When Re2BeSi3 (I4_1md) is calculated with r2SCAN, the unit cell volume is 294.5 Å³ and the number of atoms in the cell is 24.
When Cu2STe (R3m) is calculated with revTPSS, the unit cell volume (hexagonal axes) is 246.1 Å³ and the number of formula units Z is 3.
When Mg6S5Se (C2/m) is calculated with r2SCAN, the unit cell volume (24 atoms) is 434.0 Å³.
We ran r2SCAN0 on YZn8Ti7F48 (R-3) and found that its unit cell volume (hexagonal axes, 192 atoms) is 2534 Å³.
When NbSTe (R3m) is calculated with LDA, the unit cell volume (hexagonal axes) is 195.0 Å³ and the number of formula units Z is 3.
When BaCrN2 (Cmce) is calculated with r2SCAN, the unit cell volume (32 atoms) is 519.4 Å³.
We ran LDA on fcc Ir (Fm-3m) and found that its unit cell volume (4 atoms) is 55.38 Å³ and its volume per atom is 13.85 Å³.
We ran HISS on LuNbSi (P4/nmm) and found that its unit cell volume (Z = 2) is 118.4 Å³.
When sodium cuprate(III) (NaCuO2) (C2/m) is calculated with PET-OMAD-S (machine-learned potential), the unit cell volume (8 atoms) is 92.97 Å³.
When Ga3As2Sb (I-4m2) is calculated with PBEsol, the unit cell volume is 300.0 Å³ and the number of atoms in the cell is 12.
We ran r2SCAN on copper metasilicate (CuSiO3) (Pnma) and found that its unit cell volume is 205.8 Å³, its number of atoms in the cell is 20 and its volume per atom is 10.29 Å³.
We ran PET-OMAD-S+D3(BJ) (machine-learned potential) on half-Heusler NaMgP and found that its unit cell volume is 240.9 Å³ and its number of formula units Z is 4.
We ran r2SCAN on SrCaF4 (I4_1/amd) and found that its unit cell volume is 354.6 Å³, its number of formula units Z is 4 and its volume per atom is 14.78 Å³.
We ran r2SCAN on IrZnTl2 (P4_2/mnm) and found that its unit cell volume is 356.3 Å³, its number of atoms in the cell is 16 and its volume per atom is 22.27 Å³.
When Ba3InBi3 (P6_3/m) is calculated with r2SCAN+rVV10, the unit cell volume is 653.5 Å³ and the number of formula units Z is 2.
We ran PBEsol on TiIrAu (C2/m) and found that its unit cell volume (12 atoms) is 185.8 Å³.